When Cu2ZnF8 (P2_1/c) is calculated with DFT-r2SCAN, the F_vib including zero-point energy at 50 K is 55 meV/atom, the F_vib including zero-point energy at 100 K is 52 meV/atom, the F_vib including zero-point energy at 200 K is 40 meV/atom, the F_vib including zero-point energy at 298 K is 18 meV/atom, the F_vib including zero-point energy at 600 K is -85 meV/atom and the F_vib including zero-point energy at 1000 K is -279 meV/atom.
We ran DFT-PBEsol on CaNb2O5 (Pmmn) and found that its formation enthalpy is -2.71 eV per atom.
When a (110)-oriented surface of Au8Ag (I4/mmm) (t_film = 12.2 Å) is calculated with DFT-HSE06, the calculated bandgap is 0.00 eV.
When the (111) surface of Mg5CoO6 (C2/m) (ending in Mg2O2 over MgCoO2, from the bulk band edges) is calculated with DFT-HSE06, the surface electron affinity (EA) is 0.60 eV.
When C8H8CuF6N4Sb (P-1) is calculated with r²SCAN+rVV10, the formation enthalpy is -0.66 eV per atom.
We ran r²SCAN+U on Ba3Fe2RhO9 (P6_3mc) (at T = 300 K) and found that its lattice thermal conductivity κL in the a direction is 3.2 W m⁻¹ K⁻¹, its κ_lat (b axis) is 3.2 W m⁻¹ K⁻¹ and its κL,c is 2.7 W m⁻¹ K⁻¹.
When BaIn2 (Imma) is calculated with HSE06 with spin–orbit coupling, the σ/τ (undoped, 300 K) is 95 ×10¹⁸ per Ω m s, the σ/τ (undoped, 600 K) is 97 ×10¹⁸ per Ω m s and the σ/τ (undoped, 900 K) is 100 ×10¹⁸ per Ω m s.
We ran DFT-r2SCAN on TiFeGe2 (Pbam) and found that its shear elastic modulus is 78.8 GPa, its elastic modulus is 198 GPa, its negative ratio of transverse to axial strain is 0.25, its density ρ is 7.18 g/cm3, its bulk modulus (K) is 133 GPa and its A^U is 0.03.
When silver substituting for cadmium in NiCdF6 (R-3) (1 in every 4 substituted) is calculated with vdW-DF2, the reflectance (589 nm) is 21.11 %, the refractive index at 589 nm is 2.195, the k (589 nm) is 0.960, the refractive index at 193 nm is 1.172 and the k (193 nm) is 0.447.
We ran PET-MAD-S 1.6 (machine-learned potential) on SrAgSn (P-62m) and found that its formation enthalpy is -0.47 eV per atom.
When BiPtSe (P2_13) is calculated with DFT-r2SCAN, the F_vib including zero-point energy at 50 K is 20 meV/atom, the F_vib including zero-point energy at 100 K is 13 meV/atom, the F_vib including zero-point energy at 200 K is -14 meV/atom, the F_vib including zero-point energy at 298 K is -52 meV/atom, the F_vib including zero-point energy at 600 K is -216 meV/atom and the F_vib including zero-point energy at 1000 K is -492 meV/atom.
When Ca4Ag2ZnIn (R-3m) is calculated with DFT-r2SCAN, the lightness (L*) is 69, the CIELAB red-green coordinate a* is 22, the CIELAB yellow-blue coordinate b* is -7 and the chroma in the CIE L*a*b* colour space is 23.
When Ba2PtAg2 (C2/m) is calculated with DFT-r2SCAN, the C44 is 16.8 GPa, the C55 is 17.7 GPa, the C66 is 14.8 GPa, the C15 is -3.7 GPa, the C25 is -5.6 GPa and the C35 is -4.6 GPa.
We ran PET-OMat-S (machine-learned potential) on Ti4Ag3 (I4/mmm) and found that its G_Hill is 38.09 GPa, its modulus of elasticity (Hill average) is 101.1 GPa, its stiffness matrix element C11 is 172.6 GPa, its stiffness matrix element C12 is 31.69 GPa, its stiffness matrix element C13 is 87.50 GPa and its stiffness matrix element C33 is 120.9 GPa.
We ran r²SCAN+rVV10 on C13H8Cl2O (C2/c) and found that its electron effective mass m* is 5.90 m₀.
We ran DFT-r2SCAN on Ba2SrPt7B2 (R-3m) and found that its unscreened plasma frequency is 2.90 eV, its √⟨v_F²⟩ is 5.43 ×10⁵ m/s, its electrical resistivity times electron MFP is 33.1 ×10⁻¹⁶ Ω m², its ωp,min is 2.16 eV, its ħω_p (max) is 4.00 eV and its resistivity–mean free path product along the best axis is 19.1 ×10⁻¹⁶ Ω m².